When Co3Fe [Pm-3m] is calculated with PBEsol, the total spin moment per formula unit is 7.32 μB.

We ran HSE06 on BaMnSb2 [I4/mmm] and found that its total magnetic moment is 0.00 μB per formula unit.

We ran PBEsol on tetragonal double perovskite barium holmium tantalate (remark: other calculations of this phase find no net moment) and found that its total magnetic moment is 4.0 μB/formula unit.

We ran r²SCAN on La2Y [R-3m] and found that its magnetic moment is 1.01 μB per formula unit.